Simulation summary

With HSE06 hybrid DFT, we obtain for cubic ZnSe (under uniaxial strain of +1.5% in the [110] direction) a calculated E_g of 2.37 eV. As measured, unstrained ZnSe (F-43m) has a band gap of 2.58 eV (298 K, direct).

Calculations on an AuGa/gallium antimonide (001) Schottky junction with r2SCAN meta-GGA yield an interfacial energy γ of 0.69 J m⁻².

With r2SCAN meta-GGA, we obtain for LaAgAu2Ga2 (P-3m1) (remark: metallic, and in good metals electrons carry most of the heat) an electronic thermal conductivity from the Wiedemann–Franz law at room temperature of 20 W/m-K, a bulk modulus divided by modulus of rigidity of 2.94, a speed of longitudinal sound waves of 3.64 km s⁻¹, a shear sound velocity of 1.76 km s⁻¹, a mean sound velocity v_m of 1.98 km s⁻¹, a θ_Debye of 215 K and a κ_ph,min of 0.53 W/m-K.

Calculations on the cubic aluminum(111)/tetragonal Pt3Ge(101) interface with r²SCAN+rVV10 yield a work of separation (WoS) of 3.68 J m⁻², a minimum interfacial distance of 2.47 Å and a junction contact potential of -1.38 eV.

Calculations on Ni12InSb3 (P4/mmm) with r2SCAN meta-GGA yield an In-site V_zz of 0.62 ×10²¹ V/m², an In-site field-gradient asymmetry parameter of 0.00, an In quadrupolar coupling magnitude of 11.6 MHz and a frequency of the uppermost In NQR line of 1.93 MHz.

Calculations on SrBiPuO6 (P-31c) with r²SCAN+U yield a volume of 16.5 A^3/atom.

Calculations on the (0001) face of A-La2O3 (top layer O, then La) with r2SCAN meta-GGA yield a surface energy σ of 0.80 J m⁻².

With HSE06 hybrid DFT, we obtain for H2SiCO (P-62m) a calculated smallest direct gap of 5.72 eV.